DFT results

Boltzmann equation in r2SCAN predicts that RbAlO2 (space group Pbca) (temperature: 300) has a mean width of the phonons, as a share of their frequency, in r2SCAN at 300 K of 6.3 % and a share of the lattice thermal conductivity that is tunnelling between modes in r2SCAN at 300 K of 54 %.